Task: estimate the PBEsol result for SnN2 (Pa-3).
Answer: cell volume (12 atoms) 132.0 Å³ and volume per atom 11.00 Å³

Task: estimate the MEAM (force field) result for CrMn$_{2}$ (Fmmm).
Answer: cell volume 147.1 Å³ and number of formula units Z 4

Q: What does LDA give for Mg$_{6}$S$_{3}$SeTe$_{2}$ (P3m1)?
A: The cell volume is 306.2 Å³ and the number of atoms in the cell is 12.

Q: What does B3LYP give for BNi$_{3}$ (Pnma)?
A: The cell volume is 152.3 Å³, the number of formula units Z is 4 and the volume per atom is 9.520 Å³.

Q: What does PBEsol give for MgSnH6 (P312)?
A: The cell volume (8 atoms) is 81.03 Å³ and the volume per atom is 10.13 Å³.

Task: estimate the r²SCAN+D4 result for C$_{2}$N$_{2}$Se (Cmcm).
Answer: cell volume 404.8 Å³ and number of atoms in the cell 20

Q: What does HSE12s give for NbPt$_{2}$Si$_{6}$W$_{2}$ (Cm)?
A: The cell volume is 315.3 Å³ and the number of atoms in the cell is 22.

Task: estimate the r2SCAN result for Al$_{2}$In$_{3}$N$_{8}$Sc$_{3}$ (P2/m).
Answer: cell volume 177.8 Å³ and number of formula units Z 1

Q: What does PBE+D3(BJ) give for δ3-MoN?
A: The cell volume (Z = 8) is 157.7 Å³.

Q: What does r²SCAN+rVV10 give for F$_{4}$GeSr (P4/nmm)?
A: The cell volume is 168.6 Å³ and the number of formula units Z is 2.

Task: estimate the PBEsol result for orthorhombic YMnCoGe2 (F222, No. 22).
Answer: cell volume (20 atoms) 315.6 Å³

Q: What does r2SCAN give for ordered Mg$_{0.25}$Cd$_{0.25}$Zn$_{0.5}$O (I$\bar{4}$2m)?
A: The cell volume (16 atoms) is 204.5 Å³.